First-principles data

1. ilmenite-type MgGeO3 (R-3), -2% uniaxial strain along [0001]: r2SCAN meta-GGA strain energy 3.527 meV/atom, uniaxial stress (+ tensile, − compressive) -5.818 GPa
2. tetragonal BaS$_2$ (I4/mcm), +0.5% (001) biaxial strain: PET-OMAD-S (machine-learned potential) strain energy 0.335 meV/atom, average of the two in-plane principal stresses (tension taken as positive) 0.402 GPa
3. arsenopyrite-type FeAsTe, -3% axial strain along [010] at fixed cross-section: DFT-LDA strain energy 17.14 meV/atom, uniaxial stress (+ tensile, − compressive) -10.97 GPa
4. tetragonal In$_4$Al$_2$Sb$_3$As$_3$ (P$\bar{4}$m2), +1.2% (001) biaxial strain: PET-OMat-S (machine-learned potential) strain energy 1.787 meV/atom, average of the two in-plane principal stresses (tension taken as positive) 0.753 GPa
5. tetragonal Ca$_2$Pd$_3$AgGa$_4$ (P$\bar{4}$m2), +1% (001) biaxial strain: r2SCAN meta-GGA (remark: doubtful) strain energy 0.408 meV/atom
6. tetragonal BaScSiF (P4/nmm), -0.75% (100) biaxial strain: r2SCAN meta-GGA strain energy 0.794 meV/atom, average of the two in-plane principal stresses (tension taken as positive) -0.681 GPa
7. BeZnHg3Te5 (Pm), -3% biaxial strain parallel to (001): DFT (PBEsol) strain energy 13.83 meV/atom, average of the two in-plane principal stresses (tension taken as positive) -2.402 GPa
8. Ba2MgAgAl4 (C2/m), +1.6% uniaxial strain along [010]: r2SCAN meta-GGA (remark: doubtful) strain energy 1.644 meV/atom
9. rhombohedral Rh$_2$RuAl$_4$ (R3m), -1% (0001) biaxial strain: PET-OMat-S (machine-learned potential) strain energy 2.759 meV/atom, average of the two in-plane principal stresses (tension taken as positive) -3.107 GPa
10. rhombohedral ordered Si$_{0.5}$Ge$_{0.5}$ (R$\bar{3}$m), +0.75% (0001) biaxial strain: GFN1-xTB (tight binding) strain energy 1.277 meV/atom, average of the two in-plane principal stresses (tension taken as positive) 1.170 GPa
11. trigonal ordered In$_{0.5}$Al$_{0.5}$Sb (P3m1), +3% (11$\bar{2}$0) biaxial strain: PET-MAD-S 1.6 (machine-learned potential) strain energy 15.63 meV/atom, average of the two in-plane principal stresses (tension taken as positive) 2.560 GPa
12. BaCaCu8P4 (C2/m), +1.5% biaxial strain in the (100) plane, other dimensions held: PET-OMat-S (machine-learned potential) strain energy 3.612 meV/atom, average of the two in-plane principal stresses (tension taken as positive) 2.270 GPa
13. triclinic I$_8$BrCl$_3$ (P1), -0.75% (100) biaxial strain: rVV10 strain energy 0.263 meV/atom, average of the two in-plane principal stresses (tension taken as positive) -0.146 GPa
14. L12 TiPd$_3$, -2.4% [111] uniaxial strain: EAM (force field) strain energy 4.313 meV/atom, uniaxial stress (+ tensile, − compressive) -3.713 GPa
15. β-cristobalite-type GeO$_2$ (I$\bar{4}$2d), +1.2% [001] uniaxial strain: PET-MAD-S 1.6+D3(BJ) (machine-learned potential) strain energy 0.234 meV/atom, uniaxial stress (+ tensile, − compressive) 0.408 GPa
16. rhombohedral Zn$_3$S$_2$Se (R3m), +4.5% (0001) biaxial strain: DFT (PBEsol) strain energy 32.22 meV/atom, average of the two in-plane principal stresses (tension taken as positive) 5.732 GPa
17. rhombohedral ScInGa$_2$N$_4$ (R$\bar{3}$m), -2.4% (0001) biaxial strain: PET-OMAD-S (machine-learned potential) strain energy 19.63 meV/atom, average of the two in-plane principal stresses (tension taken as positive) -12.75 GPa
18. tetragonal CuZn$_2$GaTe$_4$ (I$\bar{4}$2m), +0.8% (100) biaxial strain: MACE-MPA-0 (machine-learned potential) strain energy 0.644 meV/atom, average of the two in-plane principal stresses (tension taken as positive) 0.438 GPa
19. orthorhombic Nb$_3$HfO$_8$ (Pmmm), +2% [100] uniaxial strain: PET-OMAD-S (machine-learned potential) strain energy 3.110 meV/atom, uniaxial stress (+ tensile, − compressive) 4.183 GPa
20. SeTe2 (P1), +1% biaxial strain in the (001) plane: DFT-LDA strain energy 2.041 meV/atom, average of the two in-plane principal stresses (tension taken as positive) 1.089 GPa
21. D0a NbNi$_3$, +2.25% [010]/[100] shear strain: MACE-MPA-0 (machine-learned potential) strain energy 1.567 meV/atom, shear stress component 1.785 GPa
22. chalcopyrite CuGaS$_2$, -3% [110] uniaxial strain: DFT (PBEsol) strain energy 5.542 meV/atom, uniaxial stress (+ tensile, − compressive) -3.224 GPa
23. trigonal Cu$_7$Ag$_2$ (P$\bar{3}$1m), +3% [0001]/[1$\bar{1}$00] shear strain: EAM (force field) strain energy 1.497 meV/atom, shear stress component 1.209 GPa
24. monoclinic Y$_5$InN$_6$ (P2/m), +1.6% (010) biaxial strain: r2SCAN meta-GGA strain energy 8.130 meV/atom, average of the two in-plane principal stresses (tension taken as positive) 5.545 GPa
25. chalcopyrite ZnSnAs$_2$ (I$\bar{4}$2d), +1.5% (001) biaxial strain: r2SCAN meta-GGA strain energy 3.200 meV/atom, average of the two in-plane principal stresses (tension taken as positive) 1.363 GPa
26. tetragonal WO$_3$ (P4/nmm), +4.5% [100]/[001] shear strain: DFT (PBEsol) strain energy 5.360 meV/atom, shear stress component 2.727 GPa
27. tetragonal Cd$_2$SnSiP$_4$ (I$\bar{4}$), +1.2% (110) biaxial strain: PET-OMat-S (machine-learned potential) strain energy 2.639 meV/atom, average of the two in-plane principal stresses (tension taken as positive) 1.448 GPa
28. rhombohedral ordered Hg$_{0.4}$Zn$_{0.6}$S (R3m), -3% axial strain along [1$\bar{1}$00] at fixed cross-section: r2SCAN meta-GGA strain energy 6.316 meV/atom, uniaxial stress (+ tensile, − compressive) -2.971 GPa
29. trigonal WMoS$_3$Se (P3m1), +1.2% [0001] uniaxial strain: GFN1-xTB (tight binding) (remark: doubtful: it relaxed to a cell whose proportions differ from the given one's by over 8%) strain energy 0.638 meV/atom, uniaxial stress (+ tensile, − compressive) 0.935 GPa
30. BN (Fmm2), +3.6% shear strain between [001] and [010]: BEEF-vdW (remark: doubtful: it relaxed to a cell whose proportions differ from the given one's by over 8%) strain energy -0.046 meV/atom, shear stress component -0.042 GPa
31. trigonal TiCo$_2$NiSi$_5$ (P3m1), -0.8% [11$\bar{2}$0] uniaxial strain: GFN1-xTB (tight binding) strain energy 0.406 meV/atom, uniaxial stress (+ tensile, − compressive) -1.110 GPa
32. monoclinic AgNCO (P2$_1$/m), -4.5% [100] uniaxial strain: PET-MAD-S 1.6+D3(BJ) (machine-learned potential) strain energy 2.888 meV/atom, uniaxial stress (+ tensile, − compressive) -1.580 GPa